Simulation summary

r2SCAN run on LiAgZr2N2S2 (Pm) finished: shear modulus = 44 GPa, elastic modulus = 112 GPa
r2SCAN+rVV10 run on Pt2S3 (R-3m) finished: interband imaginary permittivity ε″ at 0.5 eV = 4.9, interband imaginary permittivity ε″ at 0.75 eV = 18, interband imaginary permittivity ε″ at 1 eV = 23, interband imaginary permittivity ε″ at 1.25 eV = 29, interband imaginary permittivity ε″ at 1.5 eV = 22, interband imaginary permittivity ε″ at 2 eV = 19